Calculated properties

Ba5Mn3O12Cl [P63/m] was studied in r²SCAN+U, where its 5p-projected electron count per Ba site in the occupied bands equals 5.9, its barium 5p band centre (filled states only, valence band top at zero) equals -11.18 eV, its 3d-projected electron count per Mn site in the occupied bands equals 4.8, its manganese 3d band centre (filled states only, valence band top at zero) equals -4.30 eV, its 3p-projected electron count per Cl site in the occupied bands equals 5.8 and its chlorine 3p band centre (filled states only, valence band top at zero) equals -2.78 eV.

Within DFT (r2SCAN), LaCu2Ag2 [#139] is found to have a 5d-projected electron count per La site in the occupied bands of 2.3, a normalized first moment of the occupied La 5d projected density of states about EF of -2.30 eV, a 4f-projected electron count per La site in the occupied bands of 0.2, a normalized first moment of the occupied La 4f projected density of states about EF of -1.97 eV, a 3d-projected electron count per Cu site in the occupied bands of 9.7 and a normalized first moment of the occupied Cu 3d projected density of states about EF of -2.98 eV.

Within r²SCAN+rVV10, C22H28I2N4Ni [P-1] is found to have a 2p-projected electron count per C site in the occupied bands of 2.9, a carbon 2p band centre (filled states only, valence band top at zero) of -5.70 eV, a 5p-projected electron count per I site in the occupied bands of 5.4 and an iodine 5p band centre (filled states only, valence band top at zero) of -1.77 eV.

Within r²SCAN+rVV10, CsAgPu2S4 [Cmcm] is found to have a 5p-projected electron count per Cs site in the occupied bands of 6.0, a cesium 5p band centre (filled states only, valence band top at zero) of -8.83 eV, a 4d-projected electron count per Ag site in the occupied bands of 9.7, a silver 4d band centre (filled states only, valence band top at zero) of -4.79 eV, a 6d-projected electron count per Pu site in the occupied bands of 2.0 and a 5f-projected electron count per Pu site in the occupied bands of 5.3.

Within r²SCAN+U+rVV10, V3O7 (trivanadium heptoxide) [#59] is found to have a 3d-projected electron count per V site in the occupied bands of 2.9, a vanadium 3d band centre (filled states only, valence band top at zero) of -4.49 eV, a 2p-projected electron count per O site in the occupied bands of 4.7 and an oxygen 2p band centre (filled states only, valence band top at zero) of -3.99 eV.

Sr2CrAmO6 [#14] was studied in r²SCAN+U, where its 3d-projected electron count per Cr site in the occupied bands equals 4.0, its chromium 3d band centre (filled states only, valence band top at zero) equals -2.48 eV, its 6d-projected electron count per Am site in the occupied bands equals 1.6, its americium 6d band centre (filled states only, valence band top at zero) equals -3.76 eV, its 5f-projected electron count per Am site in the occupied bands equals 5.8 and its americium 5f band centre (filled states only, valence band top at zero) equals -1.71 eV.

Within DFT (r2SCAN), Mn2Pd9As [#123] is found to have a 4p-projected electron count per As site in the occupied bands of 3.2 and a normalized first moment of the occupied As 4p projected density of states about EF of -4.93 eV.

Within DFT (r2SCAN), YGaAl [#12] is found to have a 4d-projected electron count per Y site in the occupied bands of 2.2, a normalized first moment of the occupied Y 4d projected density of states about EF of -1.95 eV, a 4s-projected electron count per Ga site in the occupied bands of 1.0, a normalized first moment of the occupied Ga 4s projected density of states about EF of -6.81 eV, a 4p-projected electron count per Ga site in the occupied bands of 2.3 and a normalized first moment of the occupied Ga 4p projected density of states about EF of -2.80 eV.

Rb2HfBr4F2 [#12] was studied in r²SCAN+rVV10, where its 2p-projected electron count per F site in the occupied bands equals 5.6 and its fluorine 2p band centre (filled states only, valence band top at zero) equals -3.73 eV.

RbMg(NH)(NH2) [#62] was studied in r²SCAN+rVV10, where its 4p-projected electron count per Rb site in the occupied bands equals 6.0, its rubidium 4p band centre (filled states only, valence band top at zero) equals -10.81 eV, its 2p-projected electron count per N site in the occupied bands equals 4.7, its nitrogen 2p band centre (filled states only, valence band top at zero) equals -2.42 eV, its 1s-projected electron count per H site in the occupied bands equals 0.4 and its hydrogen 1s band centre (filled states only, valence band top at zero) equals -5.87 eV.

TiTcBe4 [#216] was studied in DFT (r2SCAN), where its 3d-projected electron count per Ti site in the occupied bands equals 2.7, its normalized first moment of the occupied Ti 3d projected density of states about EF equals -1.37 eV, its 4d-projected electron count per Tc site in the occupied bands equals 6.0 and its normalized first moment of the occupied Tc 4d projected density of states about EF equals -1.74 eV.

Within r²SCAN+rVV10, ZnS2O6·6H2O [P-1] is found to have a 3d-projected electron count per Zn site in the occupied bands of 10, a zinc 3d band centre (filled states only, valence band top at zero) of -2.87 eV, a 1s-projected electron count per H site in the occupied bands of 0.3, a hydrogen 1s band centre (filled states only, valence band top at zero) of -6.70 eV, a 3p-projected electron count per S site in the occupied bands of 1.8 and a sulfur 3p band centre (filled states only, valence band top at zero) of -6.46 eV.